We ran PET-OMat-S (machine-learned potential) on CrPt₃ [Pmmn] (remark: not the ground state) and found that its bulk modulus B_0 is 137 GPa.
When Sn₂TeSe₆ [C2/m] is calculated with r²SCAN+rVV10, the bulk modulus B_0 is 30 GPa.
When Ti₃WC₄ [I4/mmm] is calculated with r2SCAN, the bulk modulus B_0 is 301 GPa.
When Co2PdTe6 [P-31m] is calculated with r²SCAN+rVV10, the bulk modulus B_0 is 58 GPa.
We ran r²SCAN+rVV10 on C11H11ClN2O3 [P-1] and found that its bulk modulus B_0 is 15 GPa.
When ScAs₃O₉ [Cc] is calculated with r2SCAN, the bulk modulus B_0 is 39 GPa.
We ran r2SCAN on CaYCuSe₂S [Cmcm] and found that its bulk modulus B_0 is 60 GPa.
We ran r²SCAN+U on α-Fe₂O(PO₄) and found that its bulk modulus B_0 is 139 GPa.